Crystal	Symmetry	Method	Result
LiSrGaO3	Cc	DFT (r2SCAN)	conventional cell volume 323.8 Å³; number of formula units Z 4; volume per atom 13.49 Å³
triclinic NaLi<sub>3</sub>V<sub>2</sub>F<sub>12</sub>	P1, no. 1	PBE+U	conventional cell volume 217.8 Å³; number of formula units Z 1
Cu2HgSiS4	I-42m	OFR2	conventional cell volume 303.3 Å³; number of atoms in the cell 16; volume per atom 18.96 Å³
VTiSi2	Pmmm	DFT (LDA)	conventional cell volume 52.20 Å³; number of formula units Z 1
half-Heusler MnNiSb	-	DFT (PBE)	conventional cell volume (Z = 4) 206.6 Å³
monoclinic BiS<sub>2</sub>	C2/m, no. 12	rev-vdW-DF2	conventional cell volume (Z = 4) 318.9 Å³
RaCd2P2	P-3m1	PET-MAD-S 1.6 (machine-learned potential)	conventional cell volume 135.8 Å³; number of atoms in the cell 5
tetragonal Fe<sub>2</sub>NiZnN	P4/mmm, no. 123	DFT (PBEsol)	conventional cell volume (5 atoms) 51.87 Å³
tetragonal Fe<sub>13</sub>Al	P4/mmm, no. 123	DFT (r2SCAN)	conventional cell volume 166.2 Å³; number of formula units Z 1; volume per atom 11.87 Å³
orthorhombic LaRu<sub>2</sub>Be<sub>6</sub>	Cmmm, no. 65	DFT (PBEsol)	conventional cell volume 225.0 Å³; number of formula units Z 2
monoclinic Ni<sub>4</sub>SiGe<sub>3</sub>	Pm, no. 6	DFT (r2SCAN)	conventional cell volume 103.5 Å³; number of atoms in the cell 8
monoclinic IrSiS	P2<sub>1</sub>/c, no. 14	DFT (r2SCAN)	conventional cell volume (Z = 4) 191.3 Å³; volume per atom 15.94 Å³
hexagonal FrInTe<sub>2</sub>	P6<sub>3</sub>/mmc, no. 194	PET-MAD-S 1.6 (machine-learned potential)	conventional cell volume (8 atoms) 306.6 Å³
rhombohedral SnRuAs<sub>2</sub>	R3m, no. 160	DFT (PBE)	conventional cell volume (hexagonal axes, 12 atoms) 297.5 Å³
monoclinic CuMg(SeO<sub>3</sub>)<sub>2</sub>	C2/m, no. 12	DFT (r2SCAN)	conventional cell volume (20 atoms) 271.4 Å³
Ti2CSi	Imm2	DFT (r2SCAN)	conventional cell volume (Z = 2) 98.01 Å³
tetragonal NbW<sub>5</sub>V<sub>2</sub>	I4/mmm, no. 139	r2SCAN+SOC	conventional cell volume 246.8 Å³; number of formula units Z 2
orthorhombic SrZnO<sub>2</sub>	Pnma, no. 62	DFT (PBEsol)	conventional cell volume (16 atoms) 216.3 Å³
monoclinic Cu<sub>3</sub>AsS<sub>4</sub>	Pm, no. 6	DFT (PBEsol)	conventional cell volume 143.7 Å³; number of formula units Z 1; volume per atom 17.97 Å³
tetragonal SnGe<sub>3</sub>	P-4m2, no. 115	r2SCAN+rVV10	conventional cell volume 101.9 Å³; number of formula units Z 1
orthorhombic CoNi<sub>3</sub>Si<sub>8</sub>	Cmmm, no. 65	GFN1-xTB (tight binding)	conventional cell volume (24 atoms) 349.0 Å³
Ba3Bi2TeO9	P-3c1	B3LYP	conventional cell volume 511.5 Å³; number of formula units Z 2; volume per atom 17.05 Å³
LiBa2CuAs2	P-6m2	PET-OMAD-S (machine-learned potential)	conventional cell volume 151.3 Å³; number of atoms in the cell 6
cubic LiZrIrSi	F-43m, no. 216	HSEsol	conventional cell volume (16 atoms) 230.0 Å³
tetragonal K<sub>2</sub>NaAuO	P4/mmm, no. 123	vdW-DF3-opt2	conventional cell volume 125.6 Å³; number of atoms in the cell 5
hexagonal GeO<sub>2</sub>	-	PET-OMat-S (machine-learned potential)	conventional cell volume 129.5 Å³; number of atoms in the cell 9
tetragonal NaAlH<sub>4</sub>	-	PET-MAD-S 1.6 (machine-learned potential)	conventional cell volume 273.0 Å³; number of formula units Z 4
tetragonal Ti<sub>2</sub>ReGa<sub>5</sub>	P4/mmm, no. 123	DFT (r2SCAN)	conventional cell volume 121.1 Å³; number of formula units Z 1
Pb2TiCrO6	P4/mmm	SevenNet-0 (machine-learned potential)	conventional cell volume (10 atoms) 122.9 Å³
Ca2La4Sn2PN	I4/mmm	SevenNet-l3i5 (machine-learned potential)	conventional cell volume (20 atoms) 585.7 Å³
cubic Li<sub>3</sub>Ir	Fm-3m, no. 225	DFT (PBE)	conventional cell volume (16 atoms) 213.1 Å³
cubic ThP<sub>2</sub>O<sub>7</sub>	Pa-3, no. 205	DFT (r2SCAN)	conventional cell volume 724.8 Å³; number of atoms in the cell 40